Computed values

Calculations on Cu2MgHfSe4 (No. 164) with r2SCAN meta-GGA yield a magnetic moment per formula unit of 0.00 μB.

Calculations on IrPt8B (P-31m) with DFT (PBE) yield a magnetic moment of 0.00 μB/formula unit.

With r2SCAN meta-GGA, we obtain for Fe2Mo3O8 (P63mc) a total magnetization of 0.18 μB per formula unit.

With r2SCAN+rVV10, we obtain for LiCeI4 (No. 10) a total magnetization of 1.00 μB per formula unit.

With HSE06 hybrid DFT, we obtain for MnFe4Co2Pd (No. 139) (remark: another spin order may be lower) a net magnetic moment of 20.17 μB/formula unit.

Calculations on CoPt2Ni3 (Cm) with r2SCAN+rVV10 (remark: another spin order may be lower) yield a magnetic moment of 5.06 μB per formula unit.

Calculations on RhCo (P-6m2) with DFT (PBE) yield a magnetic moment per formula unit of 2.49 μB.

With r2SCAN meta-GGA, we obtain for Sc3TiNi4 (No. 123) a magnetic moment per formula unit of 0.00 μB.